First-principles data

PET-OMat-S (machine-learned potential) gives tetragonal Cu9In2Ge (space group #139) (I4/mmm order with 56% unlike pairs) an energy relative to the P4/mmm order of 4.853 meV/atom. hybrid DFT (HSE06) gives tetragonal Hf3Fe2Ni (space group #139) (I4/mmm order with 67% unlike pairs) (remark: doubtful: it includes the strain energy of another functional's geometry) an energy relative to the P4/mmm order of 13.85 meV/atom.